Calculated properties

formula, symmetry, functional, unit cell volume (hexagonal axes) [Å³], number of formula units Z
Li2TaNbO6, R-3, MACE-MPA-0+D3(BJ) (machine-learned potential), 323.3, 3